Calculated properties

crystal	symmetry	method	result
TiMo	Fd3̄m	rev-vdW-DF2	unit cell volume 253.2 Å³; number of formula units Z 8; volume per atom 15.83 Å³
HfTiSi	I4/mmm	r²SCAN+SOC	unit cell volume (Z = 4) 204.6 Å³
Fe₄Co₃Pt	I4/mmm	N12	unit cell volume (16 atoms) 186.3 Å³
ThOF₂ (thorium oxyfluoride)	Pm	r2SCAN	unit cell volume (8 atoms) 124.2 Å³
Al₄NAs₂P	I4̄	HSE06	unit cell volume 292.8 Å³; number of formula units Z 2
Ca₂Rh₃Cu	R3̄m	PET-OMat-S (machine-learned potential)	unit cell volume (hexagonal axes) 318.1 Å³; number of formula units Z 3; volume per atom 17.67 Å³
ordered In₀.₅Al₀.₂₅Ga₀.₂₅Se	I4̄2m	LDA	unit cell volume (16 atoms) 380.9 Å³; volume per atom 23.81 Å³
SnSi2	P3m1	PBE	unit cell volume 151.7 Å³; number of atoms in the cell 6
PtGeSb	P2/m	r2SCAN	unit cell volume (Z = 2) 127.6 Å³; volume per atom 21.26 Å³
Mo2Si2O7	P-31m	r²SCANh	unit cell volume (11 atoms) 139.7 Å³
Ta₂V₄AsP₅	Cm	PBEsol	unit cell volume 337.5 Å³; number of formula units Z 2
CoGe₃	P4₂/mnm	PBE	unit cell volume 277.9 Å³; number of atoms in the cell 16